Simulation summary

We ran HSE12 on SnGe (P-6m2) and found that its unit cell volume is 114.1 Å³ and its number of atoms in the cell is 4.
When Al₂As₄In₅Sb₃ (R3m, rhombohedral) is calculated with r2SCAN+D3(BJ), the unit cell volume (hexagonal axes, Z = 3) is 1226 Å³.
We ran PET-OMat-S (machine-learned potential) on FePtPdNi (Pmmm) and found that its unit cell volume (Z = 1) is 54.36 Å³.
When Ge₃Hf₅Si (P6₃/mcm, hexagonal) is calculated with r2SCAN, the unit cell volume is 326.3 Å³ and the number of atoms in the cell is 18.